compound & space group & case & functional & result \\
\hline
Ag1 Cd2 F8 Tl1 & Pmmm & - & r²SCAN & E$_{hull}$ 30 meV atom⁻¹; atomization energy per atom 3.27 eV per atom; total density of states (TDOS) at E$_{F}$ 0.11 per eV per atom; unrenormalized Sommerfeld coefficient γ$_{0}$ 3.1 mJ/(mol K²); volumetric mass density 7.00 g/cm3; ΔH$_{f}$ (incl. SOC) -2.076 eV per atom \\
Pd4 Si3 Sn1 Y2 & Amm2 & on the lattice of Y2Mn4SnSi3 & PBEsol+DMFT & Sommerfeld parameter γ 12.87 mJ/(mol K²) \\
LaIrCu & Imma & - & r²SCAN & E$_{hull}$ 53 meV atom⁻¹; atomization energy per atom 5.48 eV per atom; total density of states (TDOS) at E$_{F}$ 0.43 per eV per atom; unrenormalized Sommerfeld coefficient γ$_{0}$ 3.09 mJ/(mol K²); volumetric mass density 11.91 g/cm3; ΔH$_{f}$ (incl. SOC) -0.490 eV per atom \\
Ta1 Te3 & P2$_{1}$/m & - & r2SCAN+rVV10 & E$_{hull}$ 58 meV atom⁻¹; atomization energy per atom 4.25 eV per atom; total density of states (TDOS) at E$_{F}$ 0.26 per eV per atom; unrenormalized Sommerfeld coefficient γ$_{0}$ 2.48 mJ/(mol K²); volumetric mass density 8.28 g/cm3; ΔH$_{f}$ (incl. SOC) -0.285 eV per atom \\